First-principles data

We ran r²SCAN+rVV10 with HSE06 band edges on Sn replacing In (SnIn) in InScS₃ in Cmc2₁, No. 36 (optimal growth conditions for forming the defect) and found that its midgap formation energy is 0.29 eV.